First-principles data

BiCrNbO6 (space group Cmm2); r2SCAN+U shifted to the HSE06 gap; refractive index at 589 nm (along a): 2.62; refractive index at 589 nm (along b): 2.42; refractive index at 589 nm (along c): 2.59
Ti<sub>2</sub>VS<sub>6</sub> (titanium vanadium sulfide) (space group P-1); r2SCAN+rVV10; shear modulus: 29.1 GPa; Young's modulus: 70.5 GPa; Poisson ratio: 0.21; density: 3.33 g/cm³; hydrostatic bulk modulus: 33.0 GPa; universal anisotropy index: 3.4
Y2Pd4ZnGa3 (space group P-4m2); r2SCAN meta-GGA; mean Bader charge (Y): 1.79 e; mean Bader charge (Pd): -1.00 e; mean Bader charge (Zn): 0.13 e; mean Bader charge (Ga): 0.09 e
WTiSn<sub>2</sub>S<sub>8</sub> (tungsten titanium tin sulfide) (space group C2/m); r2SCAN meta-GGA; mean distance from Sn to its 6 nearest neighbours: 2.600 Å
K2PbSn2Se4 (space group C2/m); mBEEF; electron effective mass: 0.32 m_e
cubic cadmium(II) fluoride; revPBE+D3; bulk modulus: 92 GPa [measured: bulk modulus 106 GPa]
PbHf<sub>4</sub>Zr<sub>3</sub>O<sub>16</sub> (lead hafnium zirconium oxide) (space group P1), (001) surface plane; r2SCAN meta-GGA; surface energy: 1.4 J/m2
La<sub>3</sub>Ag<sub>3</sub>Sb<sub>4</sub> (lanthanum silver antimonide) (space group I-43d), using the La<sub>3</sub>Au<sub>3</sub>Sb<sub>4</sub> cell parameters; r2SCAN meta-GGA; electron effective mass: 0.29 m_e
orthorhombic In2UMoO8 (space group Cmmm, orthorhombic); r2SCAN+U (remark: has imaginary modes); most imaginary phonon frequency: -383 cm-1; highest phonon frequency: 752 cm-1
intermetallic ScIrAl (space group P-62m); r2SCAN meta-GGA; states at the Fermi level: 0.63 per eV per atom
LaFeCuC (lanthanum iron copper carbide) (space group P4/nmm); r2SCAN meta-GGA; volume: 15 Å³/atom
ordered Sc<sub>0.2</sub>Al<sub>0.8</sub>N (space group Cmc2<sub>1</sub>), NM calculation; r2SCAN meta-GGA; volume: 11 Å³/atom